First-principles data

Task: estimate the r²SCAN shifted to the HSE06 gap result for BaAt2·2H2O (C2/c).
Answer: refractive index at 589 nm (along c) 2.05, refractive index at 589 nm (along b) 2.08 and refractive index at 589 nm (perpendicular to the bc plane) 2.08

Q: What does r²SCAN shifted to the HSE06 gap give for Ac2GeMoO8 (I-4)?
A: The refractive index at 589 nm (across c) is 2.07 and the refractive index at 589 nm (along c) is 2.01.

Task: estimate the r²SCAN+rVV10 shifted to the HSE06 gap result for Na2SrOsCl8 (P2/m).
Answer: refractive index at 589 nm (along b) 1.86, refractive index at 589 nm (at 38° from a) 1.86 and refractive index at 589 nm (at 38° from c) 2.01

Q: What does r²SCAN+rVV10 shifted to the HSE06 gap give for C16H14Cl3N3O (P-1)?
A: The refractive index at 589 nm (at 27° from c) is 1.56, the refractive index at 589 nm (at 19° from a) is 2.05 and the refractive index at 589 nm (at 22° from b) is 2.60.